First-principles data

Q: What does r2SCAN give for Hf2CoPt9 in P4/mmm, no. 123?
A: The net magnetic moment is 0.00 μB per atom.

Task: estimate the HSE06+SOC result for electrons in MgZnTeSe in R3m.
Answer: Seebeck coefficient at 900 K (doping 1e+18 per cm³) -418 μV/K, Seebeck coefficient at 900 K (doping 1e+19 per cm³) -231 μV/K and Seebeck coefficient at 900 K (doping 1e+20 per cm³) -121 μV/K

Task: estimate the r2SCAN result for ScSbO4 in P2_1/c, no. 14.
Answer: rms displacement at 298 K (O, a) 0.073 Å, rms displacement at 298 K (O, b) 0.078 Å and rms displacement at 298 K (O, c) 0.074 Å

Q: What does r2SCAN give for the HfSi2/c-BN(001) interface?
A: The interface energy is 1.82 J/m².

Task: estimate the r2SCAN+D3(BJ)-ATM result for LiBiTi2O6 in P4mm (remark: without LO-TO splitting).
Answer: highest zone-center phonon frequency 812 cm⁻¹

Q: What does r2SCAN give for a (101)-oriented surface of Zr8Si in I4/mmm, no. 139 (a half-occupied layer of Zr2Si termination above 3 Zr)?
A: The tensile surface stress averaged over directions is 1.4 N/m.

Q: What does MACE-MPA-0 (machine-learned potential) give for MnPtPdNi in P2/m, no. 10?
A: The bulk modulus is 172 GPa.

Q: What does rVV10 give for VMoNbS6 in Cm, no. 8?
A: The volume is 18.6 Å³ per atom.

Task: estimate the r2SCAN+rVV10 with HSE06 band edges result for Cu(111)/Lu2Si2O7(110) (remark: this method failed a lab check: a barrier's change between two metals on one substrate).
Answer: electron barrier 2.35 eV and hole barrier 4.37 eV

Q: What does HSE06 give for BaAgSeF in P4/nmm, no. 129?
A: The lowest optical phonon at the zone centre (negative if imaginary) is 50.37 cm⁻¹.

Q: What does r2SCAN+rVV10 with HSE06 band edges give for a lithium-on-strontium substitution (LiSr) in Sr3Al2As4 in C2/c, no. 15 (Wyckoff 4e, fractional coordinates (0, 0.1, 0.25), defect formation energy minimized over allowed chemical potentials) (remark: further charges may be stable)?
A: The formation energy with Fermi level in mid gap is 0.22 eV.

Task: estimate the r2SCAN result for CaAg2Ge in P4/nmm, no. 129.
Answer: reflectance (450 nm) 63 %, reflectance (550 nm) 61 %, reflectance (633 nm) 62 % and reflectance (650 nm) 62 %

Task: estimate the r2SCAN+rVV10 result for Li2CeYTe4 in P2/m.
Answer: sizes of spin moments (with spin-orbit coupling, Ce) 1.03 μB

Task: estimate the mBEEF result for a (110)-oriented surface of pyrite-type RhO2 (thickness t = 5.1 Å).
Answer: calculated band gap 0.00 eV

Task: estimate the PBEsol+SOC result for a (110)-oriented surface of RhCo in P4/mmm, no. 123 (thickness t = 9.2 Å).
Answer: calculated band gap 0.00 eV

Task: estimate the r2SCAN result for PdZrF6 in R-3.
Answer: formation energy -3.02 eV per atom